1. TaB on β-Ga2O3(100): r²SCAN with HSE06 band edges (remark: this method failed its lab check) n-type barrier height 0.30 eV, p-type barrier height 3.88 eV
2. single-layer WSi2N4 contacted by AuIn2(111): r²SCAN+rVV10 with HSE06 band edges (remark: this method failed a lab check: a barrier's change between two contacts, against spectra) n-type barrier height 0.862 eV, p-type barrier height 1.832 eV
3. Fd-3m LaRh2(111) on Fm-3m Li2O(111): r²SCAN+rVV10 with HSE06 band edges (remark: this method failed a lab check: a barrier's change between two metals on one substrate) n-type barrier height 1.73 eV, p-type barrier height 4.94 eV
4. MgB2(0001)/Cu2HgSiS4(010): r²SCAN+rVV10 with HSE06 band edges (remark: this method failed a lab check: a barrier's change between two metals on one substrate) n-type barrier height 0.36 eV, p-type barrier height 1.28 eV
5. Au(111)/Cu3VS4(110): r²SCAN+rVV10 with HSE06 band edges (remark: this method failed a lab check: a barrier's change between two metals on one substrate) n-type barrier height 1.28 eV, p-type barrier height 0.723 eV
6. cubic NbN(100)/Rb2HgO2(001): r²SCAN+rVV10 with HSE06 band edges (remark: this method failed a lab check: a barrier's change between two metals on one substrate) n-type barrier height 2.00 eV, p-type barrier height 1.39 eV
7. Pb on ZnTe(001): r²SCAN with HSE06 band edges (remark: this method failed a lab check: a barrier's change between two contacts on one III–V crystal; this method failed a lab check: a barrier's change between two nitrides or other such compounds on Si or Ge) n-type barrier height 1.18 eV, p-type barrier height 0.78 eV
8. SiGe(110) contacted by CoZn13: r²SCAN with HSE06 band edges (remark: this method failed its lab check) n-type barrier height 0.78 eV, p-type barrier height 0.25 eV
9. Mo(110) on top of polar orthorhombic hafnia-type ZrO2(110): r²SCAN+rVV10 with HSE06 band edges n-type barrier height 1.58 eV
10. α-W(110)/SrTiO3(110): r²SCAN+rVV10 with HSE06 band edges (remark: this method failed a lab check: a barrier's change between two metals on one substrate) n-type barrier height 0.14 eV, p-type barrier height 3.20 eV
11. single-layer MoSSe (S side down) contacted by Au(111): r²SCAN+rVV10 with HSE06 band edges (remark: this method failed a lab check: a barrier's change between two contacts, against spectra) n-type barrier height 0.450 eV, p-type barrier height 1.50 eV
12. a-Al2Hf2O7/GaN interface: r²SCAN with hybrid band edges (remark: a learned potential made the glass; this method failed a lab check: barrier for electrons) CBO (Al2Hf2O7 minus GaN) 2.36 eV
13. GaN(0001) contacted by ErSi: r²SCAN with HSE06 band edges (remark: this method failed its lab check; 4f levels left out) n-type barrier height 0.56 eV, p-type barrier height 2.59 eV
14. P6/mmm NbB2(10-11) on I-42d AgGaS2(101): r²SCAN+rVV10 with HSE06 band edges (remark: this method failed a lab check: a barrier's change between two metals on one substrate) n-type barrier height 0.49 eV, p-type barrier height 1.78 eV
15. LiZn(100)/SiSe2(010): r²SCAN+rVV10 with HSE06 band edges (remark: this method failed a lab check: a barrier's change between two metals on one substrate) n-type barrier height 0.299 eV, p-type barrier height 2.36 eV
16. In2AsP(110) contacted by ErSi: r²SCAN with HSE06 band edges (remark: this method failed a lab check: a barrier's change between two contacts on one III–V crystal; this method failed a lab check: a barrier's change between two nitrides or other such compounds on Si or Ge; 4f levels left out) n-type barrier height -0.456 eV, p-type barrier height 1.21 eV